Q: What does r2SCAN+U+rVV10 give for LaVF7 (space group P21/c)?
A: The unit cell volume (Z = 4) is 465.1 Å³.

Task: estimate the r2SCAN+D3(BJ) result for Au2Br3Cl (space group Pm).
Answer: unit cell volume 168.0 Å³ and number of formula units Z 1

Q: What does r2SCAN+rVV10 give for TiOsTe (space group F-43m)?
A: The unit cell volume is 229.9 Å³, the number of atoms in the cell is 12 and the volume per atom is 19.16 Å³.

Task: estimate the SevenNet-l3i5+D3(BJ) (machine-learned potential) result for Ga2PAs (space group P-4m2).
Answer: unit cell volume 171.0 Å³ and number of formula units Z 2

Task: estimate the DFT (r2SCAN) result for Ca3RhPd (space group Fmmm).
Answer: unit cell volume 964.0 Å³, number of formula units Z 8 and volume per atom 24.10 Å³

Q: What does PET-OMat-S (machine-learned potential) give for ordered Hf0.75Zr0.25N (space group Pm-3m)?
A: The unit cell volume is 94.14 Å³ and the number of atoms in the cell is 8.

Q: What does HSEsol give for Fr2NaSbCl6 (space group R-3m)?
A: The unit cell volume (hexagonal axes, Z = 6) is 1913 Å³ and the volume per atom is 31.89 Å³.

Q: What does DFT (r2SCAN) give for CeFe8Al4 (space group I4/mmm)?
A: The unit cell volume is 368.4 Å³ and the number of atoms in the cell is 26.